At the a learned potential, quasi-harmonic to first order, on a structure that the potential relaxed and DFT didn't level, MgP2N4 (space group R-3) shows an orientationally averaged coefficient of linear thermal expansion α at 300 K from a machine-learned interatomic potential of 1.6 ×10⁻⁶ K⁻¹, a mean linear thermal expansion coefficient from 300 to 1000 K predicted by a machine-learning potential of 3.1 ×10⁻⁶ K⁻¹, a Grüneisen parameter γ at 300 K (MLIP) of 0.43, a (∂P/∂T)_V at 300 K from a machine-learned interatomic potential of 0.93 MPa/K, a linear thermal expansion coefficient along the a axis at 300 K from a machine-learning potential of 0.9 ×10⁻⁶ K⁻¹ and a linear thermal expansion coefficient along the b axis at 300 K from a machine-learned potential of 0.9 ×10⁻⁶ K⁻¹.